First-principles data

We ran DFT-PBEsol on CdPb2SSe2 [I4mm] and found that its cell volume V is 305.9 Å³ and its number of atoms in the cell is 12.
When HgPS2Se [C2/m] is calculated with HSE06+D3, the cell volume V is 485.5 Å³ and the number of formula units Z is 4.